DFT results

## AuNaS4O14 (P21/c, monoclinic), (010) slab, O-terminated, with O, S and 2 O beneath, from the bulk band edges
r2SCAN meta-GGA results
surface ionization potential: 9.30 eV

## LaTlTe2 (R-3m, rhombohedral)
Boltzmann equation in r2SCAN+rVV10 results
off-diagonal share of the lattice thermal conductivity at 300 K from r2SCAN Boltzmann transport: 5.50 %
ratio of maximum to minimum directional lattice thermal conductivity at 300 K from the Boltzmann transport equation with the r2SCAN functional: 1.25
κ_lat along the lowest-conductivity axis (T = 300 K, BTE, r²SCAN): 0.99 W/mK
mean relative phonon linewidth at 300 K (BTE, r2SCAN): 3.42 %
isotropically averaged lattice contribution to the thermal conductivity at 300 K (vdW-corrected r2SCAN): 1.16 W/mK

## Ta2Nb4Ga3C3 (C2/c)
r2SCAN meta-GGA results
EFG tensor eigenvalue Vzz for Ta: 8.19 ×10²¹ V/m²
asymmetry parameter η of the Ta EFG tensor: 0.05
magnitude of the Ta quadrupole coupling constant: 628 MHz
highest-frequency Ta NQR line: 135 MHz

## Ge3Ir2Te3 (R-3, rhombohedral), temperature: 300, bands: hse06, carriers: holes, doping: 19
AMSET without the carriers' screening of phonons (r2SCAN's bands fitted to HSE06's, with spin-orbit coupling) results
AMSET hole drift mobility at T = 300 K: 1069 cm2/V·s
hole mobility μh at 300 K along the second-highest-mobility axis (AMSET): 1027 cm2/V·s
Fröhlich scattering fraction for holes in the impurity-free crystal at 300 K: 99 %
polar optical phonon scattering rate of holes in the pure crystal at 300 K: 11.4 per ps
μh (p = 10¹⁹ cm⁻³, 300 K, AMSET): 519 cm2/V·s
AMSET electrical conductivity at 300 K for a hole concentration of 10¹⁹ cm⁻³: 831 S/cm

## Y(BH4)3 (Fm-3c), Si on B's site, in equilibrium with the phases into which the crystal would decompose
r2SCAN with HSE06 band edges results
formation energy at the VBM for charge state +1: -1.82 eV
formation energy at the VBM for charge state 0: 2.89 eV
formation energy at the VBM for charge state -1: 7.97 eV

## InCdAg4 (F-43m, cubic), (111) slab
r2SCAN meta-GGA results
remark: perhaps lowered by a distortion
E_surf: 0.72 J/m2

## HfMn8Al3 (P3m1)
r2SCAN meta-GGA results
remark: doubtful
electronic DOS in a window of about ±0.4 eV centered on the Fermi energy: 0.794 states/eV per atom
spin polarisation of the electronic states near the Fermi level: -36.86 %
largest atomic spin magnetic moment: 3.272 Bohr magnetons

## IrNiCrV (Pmmm, orthorhombic)
r2SCAN meta-GGA results
mean imaginary dielectric constant ε₂ due to interband transitions at wavelengths of 800 to 2500 nm: 40